DFT results

Ta3Mn2GaN (Fd-3m) by r²SCAN => cell volume per atom 13.7 Å³/atom
Ca2Cu2Ge3 (Cmcm) by r²SCAN => cell volume per atom 18.9 Å³/atom
ZnMo2 (P-3m1, No. 164) by DFT-LDA => cell volume per atom 14.5 Å³/atom
ZnHgCuAgBr6 (C2, No. 5) by r²SCAN+rVV10 => cell volume per atom 28.3 Å³/atom